Computed values

NaNGeO (R3m, No. 160) by r2SCAN → volumetric mass density 2.994 g/cc, unit cell dimension a 3.718 angstrom, c 17.46 angstrom
BeMn(OH)4 (P2_1, No. 4) by PBE → volumetric mass density 2.30 g/cc, energy relative to competing phases 49 meV/atom, cohesive energy (E_coh) 4.33 eV/atom